Calculations on LiCe3S4 in Pm-3m with r²SCAN yield an average partial charge on lithium by Bader partitioning of 0.92 e, an average partial charge on cerium by Bader partitioning of 1.67 e and an average partial charge on sulfur by Bader partitioning of -1.48 e.
With r2SCAN+rVV10, we obtain for C₁₆H₂₂O₁₄P₄Pr₂ in P1̄ an average partial charge on praseodymium by Bader partitioning of 2.37 e, an average partial charge on hydrogen by Bader partitioning of 0.22 e, an average partial charge on carbon by Bader partitioning of -0.19 e, an average partial charge on phosphorus by Bader partitioning of 3.65 e and an average partial charge on oxygen by Bader partitioning of -1.50 e.
Calculations on Pd₈GeSb₂ in C2/m with r²SCAN yield an average partial charge on palladium by Bader partitioning of -0.22 e, an average partial charge on germanium by Bader partitioning of 0.50 e and an average partial charge on antimony by Bader partitioning of 0.61 e.
With r²SCAN, we obtain for Y₃Co₂Al₅ in P4/mbm an average partial charge on yttrium by Bader partitioning of 1.50 e, an average partial charge on cobalt by Bader partitioning of -2.61 e and an average partial charge on aluminum by Bader partitioning of 0.15 e.
With r²SCAN, we obtain for La2Ir5AlB2 in P4/mbm an average partial charge on lanthanum by Bader partitioning of 1.49 e, an average partial charge on iridium by Bader partitioning of -0.94 e, an average partial charge on aluminum by Bader partitioning of 1.76 e and an average partial charge on boron by Bader partitioning of -0.01 e.
Calculations on MnSbSe₂Cl in C2/m with r2SCAN+rVV10 yield an average partial charge on manganese by Bader partitioning of 1.27 e, an average partial charge on antimony by Bader partitioning of 1.08 e, an average partial charge on selenium by Bader partitioning of -0.80 e and an average partial charge on chlorine by Bader partitioning of -0.74 e.
With r²SCAN, we obtain for MgIn2 in Cmcm an average partial charge on magnesium by Bader partitioning of 1.39 e and an average partial charge on indium by Bader partitioning of -0.69 e.
With r²SCAN, we obtain for Ti3SnH2 in Ama2 an average partial charge on titanium by Bader partitioning of 1.01 e, an average partial charge on tin by Bader partitioning of -1.46 e and an average partial charge on hydrogen by Bader partitioning of -0.78 e.
Calculations on C₁₀H₁₀CdCl₂N₂ in P2₁/c with r2SCAN+rVV10 yield an average partial charge on nitrogen by Bader partitioning of -1.33 e, an average partial charge on hydrogen by Bader partitioning of 0.09 e, an average partial charge on cadmium by Bader partitioning of 1.23 e, an average partial charge on carbon by Bader partitioning of 0.19 e and an average partial charge on chlorine by Bader partitioning of -0.69 e.
With r²SCAN, we obtain for La₃ScAs₅ in P6₃/mcm an average partial charge on lanthanum by Bader partitioning of 1.61 e, an average partial charge on scandium by Bader partitioning of 1.57 e and an average partial charge on arsenic by Bader partitioning of -1.28 e.
Calculations on NbNiRhCu in I4̄m2 with r²SCAN yield an average partial charge on niobium by Bader partitioning of 1.33 e, an average partial charge on nickel by Bader partitioning of -0.33 e, an average partial charge on rhodium by Bader partitioning of -0.83 e and an average partial charge on copper by Bader partitioning of -0.18 e.
Calculations on Ba₄ScU₃O₁₂ in C2/m with r2SCAN+U yield an average partial charge on barium by Bader partitioning of 1.57 e, an average partial charge on scandium by Bader partitioning of 2.12 e, an average partial charge on uranium by Bader partitioning of 2.59 e and an average partial charge on oxygen by Bader partitioning of -1.35 e.